Calculated properties

Within B3LYP, Cd11In(CN2)12 (space group C2/m) is found to have a ρ of 4.56 g/cm³ and a formation energy ΔEcp relative to the most competing phases of 109 meV per atom.

the barium tin sulfide Ba3Sn2S7 (space group P21/c, No. 14) was studied in r2SCAN+rVV10, where its ρ equals 4.20 g/cm³, its formation energy ΔEcp relative to the most competing phases equals 9 meV per atom and its E_coh equals 4.49 eV atom⁻¹. When Ba3Sn2S7 (P21/c) is measured, the density is 4.12 g/cm³ (monoclinic, directly measured density).

Within DFT (r2SCAN), Al2TeSe4 (space group I4/m) is found to have a ρ of 4.381 g/cm³, a nearest-neighbor distance averaged over all atoms of 2.475 Å, a lattice constant a of 7.693 Å, a lattice parameter c of 6.372 Å, a mean Se–neighbor distance (3 nearest neighbors) of 2.556 Å and a mean Te–neighbor distance (3 nearest neighbors) of 2.841 Å.

Within DFT (r2SCAN), Zr2N (space group P42/mnm) is found to have a ρ of 6.74 g/cm³, a formation energy ΔEcp relative to the most competing phases of -35 meV per atom, an E_coh of 6.76 eV atom⁻¹ and a DOS(EF) of 0.44 per eV per atom.

Within DFT (r2SCAN), Ag2BeGeTe4 (space group I-4, No. 82) is found to have a ρ of 5.84 g/cm³, a formation energy ΔEcp relative to the most competing phases of -6 meV per atom and an E_coh of 3.00 eV atom⁻¹.

the Fe-Co-Al compound Fe14CoAl (space group Cmmm, No. 65) was studied in DFT (r2SCAN), where its ρ equals 7.68 g/cm³, its formation energy ΔEcp relative to the most competing phases equals 10 meV per atom, its E_coh equals 4.68 eV atom⁻¹ and its DOS(EF) equals 0.48 per eV per atom.

YZrRe2Os2 (space group Cmc21) was studied in DFT (r2SCAN), where its ρ equals 14.65 g/cm³, its E_coh equals 7.22 eV atom⁻¹ and its DOS(EF) equals 0.634 per eV per atom.

the hafnium zirconium antimonide Hf2ZrSb (space group P42/mmc, No. 131) was studied in DFT (r2SCAN), where its ρ equals 10.94 g/cm³, its formation energy ΔEcp relative to the most competing phases equals 143 meV per atom, its E_coh equals 5.60 eV atom⁻¹ and its DOS(EF) equals 1.19 per eV per atom.

the cobalt rhodium silicide Co3RhSi2 (space group Pmn21, No. 31) was studied in DFT (r2SCAN), where its ρ equals 8.04 g/cm³, its formation energy ΔEcp relative to the most competing phases equals 41 meV per atom, its E_coh equals 5.24 eV atom⁻¹ and its DOS(EF) equals 0.53 per eV per atom.

Within r2SCAN+rVV10, BaCaGeS4 (space group P21/m) is found to have a ρ of 3.57 g/cm³, a formation energy ΔEcp relative to the most competing phases of 11 meV per atom and an E_coh of 4.64 eV atom⁻¹.

the titanium manganese ruthenium phosphide TiMn3RuP4 (space group P21/m, No. 11) was studied in r2SCAN+rVV10, where its ρ equals 5.93 g/cm³, its formation energy ΔEcp relative to the most competing phases equals 129 meV per atom, its E_coh equals 4.68 eV atom⁻¹ and its DOS(EF) equals 0.52 per eV per atom.

amorphous 37.9In2O3-33.1ZnO-29SnO2 (mol%) was studied in r2SCAN+rVV10 (remark: a learned potential made the glass), where its mass density equals 6.63 g/cm³.

the zinc tin oxide ZnSnO2 (space group P42/m, No. 84) was studied in r2SCAN+rVV10, where its ρ equals 6.05 g/cm³, its formation energy ΔEcp relative to the most competing phases equals 192 meV per atom and its E_coh equals 4.08 eV atom⁻¹.

Within DFT (r2SCAN), mullite-type Bi2Fe4O9 is found to have a ρ of 6.41 g/cm³, a formation energy ΔEcp relative to the most competing phases of -1 meV per atom and an E_coh of 4.81 eV atom⁻¹. In experiments on it, the density is 6530 kg/m³, or 6.53 g/cm³.

Na5LiB6O12 (space group C2) was studied in DFT (r2SCAN), where its ρ equals 3.18 g/cm³, its formation energy ΔEcp relative to the most competing phases equals 76 meV per atom and its E_coh equals 5.64 eV atom⁻¹.

the nickel vanadium molybdenum oxide NiV2MoO9 (space group C2/m, No. 12) was studied in r2SCAN+U+rVV10, where its ρ equals 4.46 g/cm³ and its formation energy ΔEcp relative to the most competing phases equals 40 meV per atom.